Calculations on SiO2 (I4_1/amd, tetragonal) with r²SCAN yield a conventional cell volume of 102.6 Å³ and a number of atoms in the cell of 12.

With GFN1-xTB (tight binding), we obtain for InGa3P2As2 (Cm) a conventional cell volume of 755.2 Å³, a number of formula units Z of 4 and a volume per atom of 23.60 Å³.